Computed values

Within r2SCAN+rVV10 with HSE06 band edges, Pnma Sr2Ge(010) on R-3c Al2O3(0001), fit 2 is found to have a valence band offset ΔEv (positive if lower in the substrate) of 6.13 eV and a conduction band offset ΔEc (positive if lower in the substrate) of -1.28 eV. MgPt2In in I4/mmm was studied in SevenNet-l3i5 (machine-learned potential) (remark: without LO-TO splitting), where its highest optical phonon frequency at Γ equals 263 1/cm. Within r2SCAN+rVV10, Pd(100) [Fm-3m] deposited on AuSn(10-10) [P63/mmc] is found to have a work of separation per unit area of 2.94 J m-2, a closest atomic contact across the interface of 2.53 Å and an interfacial contact potential of 0.722 eV. Within hybrid DFT (HSE06), AgGa3Te5 in #198 is found to have a calculated E_gap of 1.1 eV. Within r2SCAN+rVV10, C14H18CuMo4N10O13 in P-1 is found to have a mean Bader charge on copper atoms of 1.29 e, a mean Bader charge on molybdenum atoms of 2.77 e, a mean Bader charge on carbon atoms of 0.51 e, a mean Bader charge on oxygen atoms of -0.98 e, a mean Bader charge on nitrogen atoms of -0.92 e and a mean Bader charge on hydrogen atoms of 0.14 e. Within DFT (r2SCAN), HfTi2AuC in #123 is found to have a spectral reflectance R(λ) at 450 nm of 53 %, a spectral reflectance R(λ) at 550 nm of 48 %, a spectral reflectance R(λ) at 633 nm of 50 % and a spectral reflectance R(λ) at 650 nm of 50 %. α-Ba2ZrF8 was studied in DFT (r2SCAN), where its number of electrons in occupied 5p states per Ba atom equals 5.9, its normalized first moment of the occupied Ba 5p projected density of states about the VBM equals -8.42 eV, its number of electrons in occupied 4d states per Zr atom equals 1.5, its normalized first moment of the occupied Zr 4d projected density of states about the VBM equals -2.68 eV, its number of electrons in occupied 2p states per F atom equals 5.7 and its normalized first moment of the occupied F 2p projected density of states about the VBM equals -1.40 eV. YNi2(100) [Fd-3m] deposited on MoP(10-10) [P-6m2] was studied in r2SCAN+rVV10, where its work of separation per unit area equals 3.72 J m-2, its closest atomic contact across the interface equals 2.15 Å and its interfacial contact potential equals -1.45 eV. Within r2SCAN with HSE06 band edges, Cr_Sc in ScVO2(SeO3)2 in #14 (in the growth that favours it most) is found to have a formation energy E_f of the defect with charge +3 for a Fermi level at the top of the valence band of -0.02 eV, a formation energy E_f of the defect with charge 0 for a Fermi level at the top of the valence band of 0.75 eV and a formation energy E_f of the defect with charge -1 for a Fermi level at the top of the valence band of 3.91 eV. Within DFT (PBEsol), Ti2CO in #164 is found to have a lowest zone-center optical phonon frequency (negative if imaginary) of 98.10 1/cm. Cs2LuScTe4 in #166 (1 + 1 superlattice) was studied in hybrid DFT (HSE06), where its calculated E_gap equals 1.8 eV. YHO in #166 was studied in DFT (r2SCAN), where its in-plane (ab) electron effective mass equals 0.78 m_e and its electron effective mass along c equals 0.97 m_e. Ti2CBi in #194 was studied in DFT (r2SCAN), where its calculated E_gap equals 0.0 eV. Within DFT (r2SCAN), ScIr2Al in #123 is found to have a D(EF) of 0.20 per eV per atom. BeZn2S3 in Imm2 was studied in BLYP+U, where its lowest zone-center optical phonon frequency (negative if imaginary) equals 93.92 1/cm, its average high-frequency dielectric constant equals 5.566 and its direction-averaged n(0) equals 2.359. Within r2SCAN+rVV10, Pm-3m CsPbBr3(110) on Fd-3m ZnCr2O4(110), fit 2 is found to have a work of separation per unit area of 0.789 J m-2, a closest atomic contact across the interface of 2.30 Å and a dipole-induced potential shift at the interface of -0.0653 eV.